DFT results

We ran r2SCAN with HSE06 band edges on the point defect C_O in rhombohedral Sc₆WO₁₂ (R3̄) (Wyckoff position 18f (0.02, 0.18, 0.88), at the chemical potential limit most favorable to the defect) (remark: further charges may be stable) and found that its defect formation energy of the -2 charge state for EF at the valence band edge is 10.23 eV. We ran r2SCAN+rVV10 with HSE06 band edges on the point defect Alᵢ in CuAu-I InAlAs₂ (defect formation energy minimized over growth conditions) (remark: further charges may be stable) and found that its defect formation energy of the +3 charge state for EF at the valence band edge is 0.78 eV, its defect formation energy of the +2 charge state for EF at the valence band edge is 1.47 eV, its defect formation energy of the +1 charge state for EF at the valence band edge is 2.60 eV and its defect formation energy of the 0 charge state for EF at the valence band edge is 4.12 eV.